Computed values

* GeSb2S4 [I-4m2]: HSE06 hybrid DFT (remark: doubtful: it includes the strain energy of another functional's geometry) ΔH_f -0.08 eV atom⁻¹
* InLuZn [P-62m]: DFT (PBEsol) ΔH_f -0.39 eV atom⁻¹
* Ag3PO4 [R3c]: MACE-MPA-0 (machine-learned potential) ΔH_f -1.21 eV atom⁻¹ [measured: Ag3PO4 (P-43n): formation enthalpy -1005 kJ/mol (298 K)]
* YSc3Pd4 [P4/mmm]: MS-B86bl (remark: doubtful: it includes the strain energy of another functional's geometry) ΔH_f -0.91 eV atom⁻¹
* Y2ON [C2/c]: r2SCAN meta-GGA ΔH_f -2.59 eV atom⁻¹
* CaLa2Cu4Si4 [Immm]: r2SCAN meta-GGA ΔH_f -0.58 eV atom⁻¹
* Mg4In7Ga [P-1]: r2SCAN meta-GGA ΔH_f -0.07 eV atom⁻¹
* Y3GeN2 [P63/mmc]: DFT-LDA ΔH_f -1.63 eV atom⁻¹
* Ti8Sb [I4/mmm]: r2SCAN meta-GGA ΔH_f -0.15 eV atom⁻¹
* (Co0.75Rh0.25)2Si [Pnma], random mixed crystal: r2SCAN meta-GGA ΔH_f -0.40 eV atom⁻¹
* Hf2WS2Se4 [P3m1]: rev-vdW-DF2 ΔH_f -0.97 eV atom⁻¹
* MgPtZn2 [Pnma]: r2SCAN meta-GGA ΔH_f -0.53 eV atom⁻¹